According to r²SCAN+rVV10, rock-salt CaSe(110) surface (terminated by half a layer of CaSe, with CaSe beneath) has a theoretical electronic band gap of the surface of 2.45 eV.
At the r2SCAN meta-GGA level, SnZnAsP(001) surface [#24] (terminated by half a layer of As, with Sn beneath) shows a theoretical electronic band gap of the surface of 0.63 eV.